CsPa2S5 (Immm) was studied in r2SCAN+rVV10, where its volume equals 25.9 Å³/atom. Within r²SCAN, AlAu5 (C2/m) is found to have a mean interband ε2 from 800 to 2500 nm of 37. AgF5Pd2 (C2/m) was studied in r²SCAN, where its Neel temperature equals 29 K, its mean field temperature equals 45 K, its Curie Weiss temperature equals 28 K, its magnon bandwidth equals 21 meV, its fastest magnon speed equals 2.9 km/s and its slowest magnon speed equals 1.2 km/s. LaO9Sb3 (Cmcm) was studied in HSE, where its calculated band gap equals 3.51 eV. Within r²SCAN, the (210) surface plane of NTi3Zn2 (P4132) is found to have a surface energy of 2.19 J/m2. Within HSE, C12H18BaN8O10 (C2) is found to have an electronic permittivity of 2.57, a refractive index of 1.60, a birefringence of 0.120, a reflectance below the gap of 0.054 and an electronic polarisability of 37.3 Å³ per formula unit. Ni5Zn2Ga (I4/mmm) was studied in r²SCAN, where its states at the Fermi level per eV per atom of its element (Ni 3d) equals 0.66, its states at the Fermi level per eV per atom of its element (Zn 3d) equals 0.015, its states at the Fermi level per eV per atom of its element (Ga 4s) equals 0.038 and its states at the Fermi level per eV per atom of its element (Ga 4p) equals 0.27. Within r2SCAN+SOC, C6H12O4S (P21) is found to have a valence spin splitting of 0.00 meV and a conduction spin splitting of 0.00 meV. Within GGA-PBEsol, GeNb2SiV2 (P4mm) is found to have a volume of 14.7 Å³/atom. HfPt3/InP(001) was studied in r²SCAN, where its interface energy equals 1.11 J/m². tetragonal Ga2AsP(001) [zincblende (100)] on top of cubic CuBr(100), coincidence cell 2 was studied in r2SCAN+rVV10 (remark: not checked against measurements), where its valence offset (film less substrate) equals 0.20 eV and its conduction offset (film less substrate) equals 0.72 eV. Al7GeY12 (I4/mcm) was studied in r²SCAN, where its energy above hull equals 0.0 meV/atom, its cohesive energy equals 4.40 eV/atom and its density equals 4.20 g/cm³. Within r²SCAN, B2FeV2 (P4/mbm) is found to have a plasma frequency of 2.89 eV, a rms Fermi velocity of 2.75 ×10⁵ m/s, a resistivity times mean free path of 17.6 ×10⁻¹⁶ Ω m², a lowest plasma frequency of 2.79 eV, a highest plasma frequency of 3.08 eV and a resistivity times mean free path along best axis of 15.2 ×10⁻¹⁶ Ω m². Ag3GePd6 (C2/m) was studied in r²SCAN, where its shear modulus equals 33 GPa and its Young's modulus equals 91 GPa. ordered Sn0.5Si0.5O2 (I-4m2) was studied in GGA-PBEsol, where its mean electron mass equals 0.31 m_e. C26H24MnN6O2S2 (P-1) was studied in r2SCAN+rVV10, where its elastic constant (C11) equals 27.5 GPa, its elastic constant (C12) equals 7.4 GPa, its elastic constant (C13) equals 9.0 GPa, its elastic constant (C22) equals 26.7 GPa, its elastic constant (C23) equals 15.7 GPa and its elastic constant (C33) equals 29.2 GPa. Within r²SCAN, B2Fe2La (I4/mmm) is found to have a field gradient Vzz (B) of 0.98 ×10²¹ V/m², a field gradient's asymmetry (B) of 0.00, a quadrupole coupling size (B) of 0.960 MHz and a highest NQR line (B) of 0.480 MHz. LaYMg3 (Imma) was studied in r²SCAN, where its field gradient Vzz (La) equals 13.3 ×10²¹ V/m², its field gradient's asymmetry (La) equals 0.25, its quadrupole coupling size (La) equals 66.3 MHz and its highest NQR line (La) equals 14.1 MHz. Within r2SCAN+rVV10, Cs4CdSb2 (R-3m) is found to have an energy of formation of -0.57 eV/atom. Within derived from HSE06 and from an estimate of the branch point (r2SCAN), NiAs-type BeSe is found to have a shifted height of the branch point above the valence-band top of 0.583 eV. Within r²SCAN, MgTiZn2 (P4/mmm) is found to have an elastic constant (C11) of 180 GPa, an elastic constant (C12) of 2.6 GPa, an elastic constant (C13) of 79.7 GPa, an elastic constant (C33) of 111 GPa, an elastic constant (C44) of 90.8 GPa and an elastic constant (C66) of 38.4 GPa. Within r²SCAN, PdSe2 (Pa-3) is found to have a unscreened plasma energy of free electrons of 3.50 eV, a lowest plasmon of 19.92 eV, a sunlight absorbed by an opaque piece of 47 %, a daylight through a 10 nm film of 35 % and a mean interband ε2 from 800 to 2500 nm of 30. V2WMo2 (R-3m) was studied in PET-OMat-S (machine-learned potential), where its bulk modulus equals 234 GPa. Within r²SCAN, SbY5Zn2 (I4/mcm) is found to have a bulk modulus of 61 GPa.